a learned potential, on slabs that it relaxed and DFT didn't gives Sc₂Ru₃Si₄ (No. 15) (face: (0 0 1)) an area-weighted surface energy of the Wulff shape (MLIP-relaxed slabs, no DFT relaxation) of 2.39 J/m2, a percentage area of the dominant form in the equilibrium habit, from slabs optimised with a machine-learned interatomic potential and not DFT of 9.6 %, an equilibrium morphology flatness from MLFF-optimised slabs without DFT re-optimisation of 1.06, an equilibrium crystal shape (ECS) elongation from MLFF-relaxed slabs without DFT relaxation of 1.03, a sphericity Ψ of the Wulff construction from slabs optimized with a machine-learned interatomic potential and not with DFT of 0.97 and an A({001})/A_total in the Wulff construction (slabs relaxed by MLIP only, not DFT) of 10 %.